At the r2SCAN level, LaCsP4O12 in No. 4 shows an energy separation to the next conduction band of 0.00 eV, a valence-band hole effective mass of 23 m0, a hole density-of-states effective mass of 23 m0, a NV (300 K) of 2.8e+21 cm^-3 and an energy offset between the first and second valence bands of 0.00 eV.